Computed values

tetragonal Bi3LaCa4O (space group No. 123)
functional: r²SCAN
cell volume (Z = 1): 259.0 Å³

monoclinic La4GeAsSe2 (space group No. 10)
functional: GGA-PBEsol
cell volume: 226.6 Å³
number of atoms in the cell: 8

M'-YTaO4 (space group P2/c)
functional: GGA-PBE
cell volume: 150.5 Å³
number of formula units Z: 2

eulytine (bismuth orthosilicate)
functional: r2SCAN+D3
cell volume: 1078 Å³
number of atoms in the cell: 76

MnP-type nickel monosilicide (space group No. 62)
functional: r2SCAN+D4
cell volume (Z = 4): 94.16 Å³

orthorhombic Al2PtRh (space group No. 65)
functional: HSE
cell volume (8 atoms): 110.0 Å³

trigonal Mn2EuSb2 (space group No. 156)
functional: GGA-PBEsol
remark: doubtful
cell volume: 122.3 Å³
number of atoms in the cell: 5

rhombohedral Al2NiCo2 (space group No. 160)
functional: PET-OMat-S (machine-learned potential)
cell volume (hexagonal axes, Z = 3): 176.5 Å³
volume per atom: 11.76 Å³

orthorhombic InSc2YN4 (space group No. 47)
functional: r²SCAN
cell volume: 101.0 Å³
number of formula units Z: 1

tetragonal Pt2CaGe2 (space group No. 129)
functional: r²SCAN
cell volume: 187.4 Å³
number of formula units Z: 2

monoclinic BAl3N4 (space group No. 6)
functional: PET-MAD-S 1.6 (machine-learned potential)
cell volume (Z = 1): 73.88 Å³

TiWNi2Al4 (space group Pmm2)
functional: r²SCAN
cell volume: 110.6 Å³
number of formula units Z: 1

tetragonal CoPd2Ti (space group No. 123)
functional: GGA-PBEsol
cell volume: 53.57 Å³
number of formula units Z: 1
volume per atom: 13.39 Å³

AsOF (space group R-3m)
functional: PBEsol+D3(BJ)
cell volume (hexagonal axes): 218.4 Å³
number of formula units Z: 6

KTe (space group P63/mmc)
functional: r²SCAN
cell volume: 336.8 Å³
number of atoms in the cell: 8

rhombohedral Ga12Pt6Sr (space group No. 166)
functional: r²SCAN
cell volume (hexagonal axes): 983.2 Å³
number of formula units Z: 3

orthorhombic calcium pyroniobate (space group No. 36)
functional: GGA-PBEsol
cell volume: 566.1 Å³
number of formula units Z: 4
volume per atom: 12.87 Å³

Tm2Au2In (space group P4/mbm)
functional: GGA-PBEsol
cell volume (Z = 2): 227.6 Å³

cubic BiRb3F6 (space group No. 225)
functional: GGA-PBE
cell volume: 969.6 Å³
number of atoms in the cell: 40
volume per atom: 24.24 Å³

monoclinic ZnAg2AsSe2S2 (space group No. 5)
functional: PET-MAD-S 1.6 (machine-learned potential)
cell volume (16 atoms): 381.9 Å³

HfGeSi4N8 (space group P1)
functional: PET-MAD-S 1.6 (machine-learned potential)
cell volume (14 atoms): 149.8 Å³

tetragonal Au4Sc (space group No. 87)
functional: PET-MAD-S 1.6 (machine-learned potential)
cell volume (10 atoms): 179.5 Å³

Ge4SeTe3 (space group Pm)
functional: LDA
cell volume: 196.3 Å³
number of formula units Z: 1

CdHgSeTe (space group Pmm2)
functional: PET-OMat-S+D3(BJ) (machine-learned potential)
cell volume: 128.0 Å³
number of formula units Z: 1